{"compound": "Cs3La(AsO4)2", "space_group": "P-3m1", "method": "r2SCAN with spin–orbit coupling", "magnitude of the valence-band spin splitting [meV]": 0.00, "spin-splitting parameter α of the valence band [eV Å]": 0.00, "CB spin splitting [meV]": 0.00, "conduction band spin splitting parameter α_c [eV Å]": 0.00}